First-principles data

formula  space group  theory  remark  result
LiBaP  P63/mmc  r2SCAN+rVV10  -  hull distance 0.0 meV per atom; cohesive energy 3.58 eV/atom; ρ_calc 3.82 g/cm³
SnGeO4  I41md  r2SCAN  -  hull distance 50 meV per atom; cohesive energy 4.88 eV/atom; ρ_calc 6.60 g/cm³; formation enthalpy with spin-orbit coupling -1.789 eV/atom
strontium monoaluminate  Ama2  r2SCAN  -  hull distance 15 meV per atom; cohesive energy 6.21 eV/atom; ρ_calc 3.54 g/cm³
Cs3Ho2YS6  C2/m  r2SCAN+rVV10  4f levels left out  hull distance 3 meV per atom; ρ_calc 4.93 g/cm³
blödite-type Na2Mn(SO4)2·4H2O  -  r2SCAN+U  -  hull distance 0.0 meV per atom; ρ_calc 2.40 g/cm³
ordered Hf0.75Zr0.25S2  R-3m  r2SCAN+rVV10  -  hull distance 8 meV per atom; cohesive energy 6.02 eV/atom; ρ_calc 5.31 g/cm³; formation enthalpy with spin-orbit coupling -1.794 eV/atom
ScNb(PO4)2(SO4)  Cc  r2SCAN  -  hull distance 29 meV per atom; cohesive energy 5.72 eV/atom; ρ_calc 2.84 g/cm³
K2AgMnCl5  Cmc21  r2SCAN+U+rVV10  -  hull distance 32 meV per atom; ρ_calc 3.09 g/cm³